{"compound": "MgZnGeS4", "space_group": "I-4", "method": "r2SCAN", "volume [A^3/atom]": 21.8}
{"compound": "Ag2ZnSiS2TeSe", "space_group": "P1", "method": "PBEsol", "remark": "doubtful", "average high-frequency dielectric constant": 8.665, "n∞ (orientational average)": 2.944}
{"compound": "BaAuO2", "space_group": "P6_3/mmc", "method": "r2SCAN", "magnetisation μ0M [T]": 0.12, "electron spin polarisation at εF [%]": -100}
{"compound": "BaAg2BiF8", "space_group": "Pmn21", "method": "r2SCAN", "mean Bader charge on silver atoms [e]": 1.05, "mean Bader charge on barium atoms [e]": 1.73, "mean Bader charge on bismuth atoms [e]": 2.27, "mean Bader charge on fluorine atoms [e]": -0.76}
{"compound": "Mg(ClO3)2·6H2O", "space_group": "P2_1/c", "method": "r2SCAN", "Eg (r2SCAN, no SOC) [eV]": 6.24}
{"compound": "CuIn0.5B0.5Se2", "space_group": "I-42d", "system": "disordered solid solution", "method": "HSE06", "calculated band-gap energy (incl. SOC) [eV]": 1.43}
{"compound": "UReC2", "space_group": "Pnma", "method": "r2SCAN", "calculated band-gap energy (incl. SOC) [eV]": 0.00}
{"compound": "Zr3C2Sb", "space_group": "P6_3/mmc", "method": "r2SCAN", "occupied Sb 5p band centre relative to EF [eV]": -3.56}
{"compound": "Ba6Te5S", "space_group": "C2/m", "method": "r2SCAN+rVV10", "volume [A^3/atom]": 41.3}
{"compound": "Mg2Er", "space_group": "Fd-3m", "method": "SevenNet-l3i5 (machine-learned potential)", "lowest optical phonon frequency at Γ (imaginary shown as negative) [cm⁻¹]": 62.54}
{"compound": "GaVO4", "space_group": "P2/c", "method": "r2SCANh", "calculated band-gap energy [eV]": 2.62}
{"compound": "ZrSi2O6", "space_group": "C2/c", "system": "temperature: 300 K", "method": "r2SCAN", "cutoff frequency for 50% of the phonon heat transport [cm⁻¹]": 74, "cutoff frequency for 90% of the phonon heat transport [cm⁻¹]": 269}
{"compound": "Ti2GaN", "space_group": "R3m", "method": "r2SCAN", "rigidity modulus [GPa]": 120, "elastic modulus (E) [GPa]": 291, "Poisson's ratio σ": 0.21, "ρ [g/cm³]": 5.77, "bulk modulus [GPa]": 170, "A^U": 0.05, "experiment": "Ti2GaN (hexagonal): bulk modulus = 189 GPa (from compression to about 50 GPa); Ti2GaN (hexagonal, P63/mmc): density = 5.75 g/cm³ (calculated from lattice parameters)"}
{"compound": "BaPd2Ge", "space_group": "R-3m", "method": "r2SCAN", "ρλ along the worst axis [×10⁻¹⁶ Ω m²]": 120}
{"compound": "(010)-oriented C8H10Cl2MnN4O2 surface", "space_group": "C2/c", "system": "terminated by 2 Cl over 4 H (out of C2H4N2), 2 H, 2 O (out of MnC2H2O2), MnC2H2 (out of MnC2H2O2), C2N2 (out of C2H4N2) and 2 C", "method": "r2SCAN+rVV10", "occupied surface-state level above the bulk VBM [eV]": 0.67, "scalar surface stress ½ Tr f (positive if tensile) [N/m]": 0.1}
{"compound": "RbCuMnBr6", "space_group": "C2", "method": "r2SCAN+U+rVV10 shifted to the HSE06 gap", "n∞": 2.22, "high-frequency dielectric constant": 4.93, "refractive index at 589 nm": 2.08, "Δn (long-wavelength limit)": 0.814, "Δn at 589 nm": 0.792, "direct-transition absorption onset at α = 1 × 10⁴ cm⁻¹ [eV]": 1.40}
{"compound": "Y6SbAs2Se3", "space_group": "C2/m", "method": "r2SCAN+rVV10", "elastic stiffness C11 [GPa]": 177, "elastic stiffness C12 [GPa]": 27.0, "elastic stiffness C13 [GPa]": 30.2, "elastic stiffness C22 [GPa]": 145, "elastic stiffness C23 [GPa]": 69.9, "elastic stiffness C33 [GPa]": 138}
{"compound": "Rb2PtC2(10-10) covered by BeO(10-10)", "method": "r2SCAN+rVV10 with HSE06 band edges", "valence band step from the substrate to the film [eV]": -6.05, "conduction band step from the substrate to the film [eV]": 2.05}
{"compound": "Li2TlI3", "space_group": "P-4m2", "method": "HISS", "C33 [GPa]": 28.36, "C44 [GPa]": 5.30, "ν_VRH": 0.348, "longitudinal wave velocity of the polycrystalline aggregate [km/s]": 2.282, "S-wave velocity of the polycrystalline material [km/s]": 1.102, "Debye temperature derived from elastic moduli [K]": 113.4}
{"compound": "orthorhombic Sb2Se3", "space_group": "Pnma", "system": "+3% shear deformation between [001] and [010]", "method": "r2SCAN+D3(BJ)", "electron effective mass [m_e]": 0.35, "experiment": "unstrained Sb2Se3 (Pnma): electron mass = 2.2 m_e"}
{"compound": "Ca2SiS4", "space_group": "Pnma", "system": "antisite Si on the S sublattice, defect on 8d at 0.17, 0.54, 0.27, under the growth conditions where it forms most easily", "method": "r2SCAN with HSE06 band edges", "remark": "further charges may be stable", "ΔEf(q = +4) with the Fermi energy at the VBM [eV]": -1.32, "ΔEf(q = +3) with the Fermi energy at the VBM [eV]": -0.22, "ΔEf(q = +2) with the Fermi energy at the VBM [eV]": 0.43, "ΔEf(q = +1) with the Fermi energy at the VBM [eV]": 1.79, "ΔEf(q = 0) with the Fermi energy at the VBM [eV]": 3.62, "ΔEf(q = -1) with the Fermi energy at the VBM [eV]": 6.56}
{"compound": "2H-MoTe2", "space_group": "P6_3/mmc", "system": "substitutional Ag impurity at the Mo site, substitution level 1/8", "method": "HISS", "remark": "doubtful", "total magnetic moment per cell [Bohr magnetons]": 0.500, "largest single-site spin moment (m_max) [Bohr magnetons]": 1.445}
{"compound": "Cu5PSe4Cl2", "space_group": "Amm2", "method": "r2SCAN", "electron mass parallel to the b-axis [m_e]": 0.20, "effective mass of electrons along the crystallographic a axis [m_e]": 0.26, "effective electron mass in the c direction [m_e]": 0.35}
{"compound": "(111)-oriented SrV4O9 surface", "space_group": "P4/n", "system": "terminated by O (out of VO2) over O (out of VO2), VO (out of VO2), O, VO (out of VO2) and O", "method": "r2SCAN+U", "occupied surface-state level above the bulk VBM [eV]": 0.58, "E_CBM − ESS (lowest unoccupied surface state) [eV]": 0.23, "scalar surface stress ½ Tr f (positive if tensile) [N/m]": 0.5}